Computed values

Formula & Symmetry & Case & Method & Share of the density of states projected onto magnetic ions at the poorer gap edge in dynamical mean-field theory (0 if there is no gap or a wide band sets it) [%] \\
\hline
CaFeC2 & Amm2 & double counting: fixed, bands: r2scan, kelvin: 600 & r2SCAN+DMFT at 600 K with a fixed double counting & 0.00 \\
ScCrC2 & P63/mmc & double counting: fixed, bands: pbesol, kelvin: 600 & PBEsol+DMFT at 600 K with a fixed double counting & 0.00 \\